Simulation summary

| Formula | Space group | Functional | Density [g/cc] | Decomposition energy (negative if stable) [meV atom⁻¹] | Cohesive energy per atom [eV per atom] | measured |
|---|---|---|---|---|---|---|
| BiOF | Pnma | r²SCAN | 9.27 | 15 | 3.93 | BiOF (zavaritskite, P4/nmm): density 9 g/cm³ (synthetic) |